[r2SCAN meta-GGA] rhombohedral TcFe2ZnO6 (No. 146): net moment = 7.0 μB/formula unit
[HSE06 hybrid DFT] tetragonal AlGaCu2Se4 (No. 82): magnetic moment = 0.00 μB per formula unit
[r2SCAN meta-GGA] monoclinic Cd2As3I (No. 15): magnetic moment per formula unit = 0.00 μB
[DFT (PBE)] tetragonal Bi2Tl4SrCs2 (No. 139): net moment per formula unit = 0.00 μB
[PBEsol+SOC] tetragonal Co2CaAs2 (No. 139): magnetic moment per formula unit = 1.21 μB
[r2SCAN+U] trigonal Mo2FeRbO8 (No. 164): magnetic moment = 0.00 μB/formula unit
[HSE03] tetragonal AuNiCr2 (No. 123) (remark: another spin order may be lower): total spin moment per formula unit = 0.86 μB
[optB86b-vdW+SOC] Mn2Fe4MgZnN2 (I4/mmm) (remark: another spin order may be lower): net magnetic moment = 12.95 μB per formula unit
[r2SCAN+U] monoclinic Ti3Ga2O7 (No. 11): net moment = 0.00 μB/formula unit
[r2SCAN meta-GGA] orthorhombic Hf3Li2N4 (No. 71): magnetic moment = 0.00 μB per formula unit
[DFT (PBE)] tetragonal Ga2IrMg (No. 136): total spin moment = 0.00 μB/formula unit
[r2SCAN+U] tetragonal Ti2SiO5 (No. 141): total spin moment per formula unit = 0.00 μB
[MS2] TiN: magnetic moment = 0.00 μB/formula unit
[revTPSS] tetragonal Os2BaAs2 (No. 139): net moment per formula unit = 0.00 μB
[r2SCAN meta-GGA] orthorhombic Nb2TaBa2RbO10 (No. 63): total magnetic moment per formula unit = 0.00 μB
[HSE12] rhombohedral TaVNi2O6 (No. 146) (remark: another spin order may be lower): net magnetic moment = 2.0 μB per formula unit
[DFT (PBEsol)] orthorhombic EuBaH2Cl2 (No. 74) (remark: another spin order may be lower): net moment = 7.00 μB per formula unit
[r2SCAN+rVV10] monoclinic SiAsSe (No. 5): total magnetic moment = 0.00 μB/formula unit
[r2SCAN meta-GGA] trigonal Th2CN4 (No. 164): net moment = 0.00 μB/formula unit
[DFT (PBEsol)] trigonal Cu3Co3Mo4 (No. 156) (remark: another spin order may be lower): magnetic moment = 1.50 μB/formula unit
[r2SCAN meta-GGA] rhombohedral MgYNaTeSe2 (No. 160): magnetic moment per formula unit = 0.00 μB
[DFT (PBE)] orthorhombic Ga3Ca4Te (No. 63): total magnetic moment per formula unit = 0.00 μB
[r2SCAN+U] monoclinic RhCu2BaF8 (No. 12): magnetic moment per formula unit = 1.00 μB
[r2SCAN meta-GGA] tetragonal Bi4Nb5 (No. 87): magnetic moment per formula unit = 0.00 μB
[r2SCAN meta-GGA] triclinic Ni11P5 (No. 1): magnetic moment = 0.00 μB per formula unit
[HSE06 hybrid DFT] orthorhombic V3K2O8 (No. 18) (remark: the magnetic order is undecided): total magnetic moment per formula unit = 1.00 μB
[r2SCAN meta-GGA] Ni3Fe3Se5S3 (R3m): net moment = 0.23 μB/formula unit
[DFT (PBE)] rhombohedral AgF4 (No. 166): magnetic moment = 0.24 μB per formula unit
[r2SCAN meta-GGA] RbPdAuCl4 (Imma): net moment = 0.00 μB/formula unit
[DFT (PBE)] cubic Fe3Si (No. 221): magnetic moment = 6.24 μB per formula unit
[r2SCAN meta-GGA] cubic Rh2MgU (No. 225): magnetic moment per formula unit = 2.2 μB
[r2SCAN meta-GGA] trigonal MnCuRb2Cl6 (No. 164) (remark: doubtful; another spin order may be lower): magnetic moment = 5.54 μB/formula unit